First-principles data

Compound & Space group & System & Theory & Work function φ [eV] \\
\hline
(110)-oriented Cs$_{9}$GaO$_{4}$ surface & I4/mcm, #140 & terminated by 2 Cs, with Cs beneath & r2SCAN+rVV10 & 1.97 \\
FeCoSi & - & film with its surfaces parallel to the (010) planes, thickness: approx. 7 Å & LDA & 4.95 \\
Hf2TiSi2 & P4/mbm & (101) surface, 11.3 Å film & PBEsol & 3.82 \\
Mn3AlC & Pm-3m & (100) surface, ending in Mn2C over MnAl & r2SCAN & 4.33 \\
(100)-oriented Pt$_{2}$CuAl surface & I4/mmm, #139 & film 8.0 angstroms in thickness & LDA & 5.24 \\
(100)-oriented Mn$_{2}$Al$_{3}$ surface & P4$_{1}$32, #213 & terminated by a half-occupied layer of Al, with Al beneath & r2SCAN & 4.31 \\
TaSiAs & P4/nmm & (001) surface & r2SCAN+rVV10 & 5.26 \\
(10$\bar{1}$0)-oriented Zr$_{2}$Ni$_{4}$InGa surface & P$\bar{3}$m1, #164 & film 10.8 angstroms in thickness & PBEsol & 3.88 \\
(10$\bar{1}$1)-oriented Ta$_{5}$S$_{8}$ surface & P6$_{3}$/mmc, #194 & terminated by 2 S, with Ta, 2 S, 2 S and 4 Ta beneath & r2SCAN & 4.91 \\
Pd4S & P-421c & (001) surface, ending in half a plane of S over 2 Pd & r2SCAN & 5.03 \\
(001)-oriented LaAu$_{2}$Si$_{2}$ surface & I4/mmm, #139 & terminated by a half-occupied layer of Au, with Si beneath & r2SCAN & 4.33 \\
(001)-oriented Mg$_{9}$InBi$_{2}$ surface & P4/mmm, #123 & MgBi-terminated, with 2 Mg beneath & r2SCAN & 3.69 \\
(001)-oriented PdAu$_{2}$Sn$_{2}$ surface & C2/c, #15 & film 13.1 angstroms in thickness & r2SCAN & 4.57 \\
(11$\bar{1}$)-oriented Ni$_{3}$Sn$_{4}$ surface & C2/m, #12 & spin polarization neglected & PBEsol & 4.37 \\
(001)-oriented MnFe$_{3}$Ni$_{2}$ surface & C2/m, #12 & film 5.2 angstroms in thickness & BLYP+SOC & 4.28 \\
(110)-oriented MoP$_{4}$ surface & C2/c, #15 & P-terminated, with P and MoP beneath & r2SCAN & 5.16 \\